crystal & symmetry & theory & remark & magnetic moment per formula unit [μB] \\
\hline
Ga2CrTeO8 & No. 65 & HSE06 & another spin order may be lower & 2.00 \\
Mn5S4Se & No. 160 & LAK & another spin order may be lower & 25.00 \\
ZrOI2 & No. 71 & r²SCAN+rVV10 & - & 0.00 \\
CuZnMnGaO4 & No. 82 & r²SCAN+U & the magnetic order is undecided & 5.00 \\
PtNi5 & No. 123 & r²SCAN+rVV10 & - & 3.98 \\
VFe4S4 & No. 87 & PBEsol & another spin order may be lower & 3.48 \\
LiNi3F12 & P1 & r²SCAN+U & the magnetic order is undecided & 1.00 \\
Co4Cu5 & No. 139 & PBEsol & another spin order may be lower & 6.32 \\
Ti5Sn3O & No. 193 & r2SCAN & - & 0.00 \\
Sc2TiPt3 & No. 123 & r2SCAN & - & 0.00 \\
NiBi3 & Pnma & revTPSS & - & 0.00 \\
silver subfluoride & No. 166 & r2SCAN & - & 0.00 \\
TlBi3Si6O18 & No. 143 & r²SCANh & - & 0.00 \\
BaZrO3 & P63/mmc & r2SCAN & - & 0.00 \\
Sc4AlN3 & Cmcm & r2SCAN & the magnetic order is undecided & 0.42 \\
La3TiO6 & Cmc21 & r²SCAN+U+rVV10 & the magnetic order is undecided & 1.0 \\
Na3As & P63/m & HSE06 & - & 0.00 \\
Cs2CuMnS4 & Fddd & r²SCAN+rVV10 & - & 2.0 \\
iron pyroborate & No. 2 & r²SCANh & in its own antiferromagnetic order & 0.00 \\
GeNb2O7 & No. 52 & r²SCAN+rVV10 & - & 0.00 \\
CoCuIn & No. 156 & r2SCAN & another spin order may be lower & 1.75 \\
Co2ZrPb & No. 225 & r2SCAN & - & 2.0 \\
Y2RuIn & No. 123 & r2SCAN & - & 0.00 \\
PrMnSi & No. 129 & r2SCAN & 4f moments left out & 0.00 \\